[r2SCAN+U] NiMnSb₂O₈ in Imm2: net moment = 5.00 μB/formula unit
[r2SCAN] intermetallic BaPd₂Cd₂ in P4/mmm: net moment = 0.00 μB/formula unit
[r2SCAN] Ba3SrO4 in Pm-3m: net moment = 0.00 μB/formula unit
[r2SCAN+rVV10] barium nickel sulfide (BaNiS₂) in P4/nmm: net moment = 0.00 μB/formula unit
[r2SCAN] intermetallic ZrMn in P4/mmm (remark: the magnetic order is undecided): net moment = 0.00 μB/formula unit
[r2SCAN] intermetallic FePt₅ in C2/m: net moment = 5.13 μB/formula unit
[r2SCAN+D4] ThNF in P4/nmm: net moment = 0.00 μB/formula unit
[r2SCAN+rVV10] BaHgSnTe4 in Ama2: net moment = 0.00 μB/formula unit
[r2SCAN] sodium platinum arsenide (NaPtAs) in P2₁/c: net moment = 0.00 μB/formula unit
[r2SCAN] lithium vanadium carbide (LiV₁₅C₈) in Cm: net moment = 0.00 μB/formula unit
[PBE0] Fe₂O(PO₄) in I4₁md: net moment = 0.00 μB/formula unit
[r2SCAN+rVV10] LiNb2S4 in R-3m: net moment = 0.00 μB/formula unit
[r2SCAN] lead zirconium oxide (PbZr₂O₂) in I4/mmm (remark: the magnetic order is undecided): net moment = 0.00 μB/formula unit
[r2SCAN] indium iridium oxide (In₂IrO₅) in C2/m: net moment = 0.00 μB/formula unit
[r2SCANh] Ba3ZnTiWO9 in P63mc: net moment = 0.00 μB/formula unit
[r2SCAN] calcium lanthanum nitride (CaLaN) in P4/nmm (remark: the magnetic order is undecided): net moment = 0.35 μB/formula unit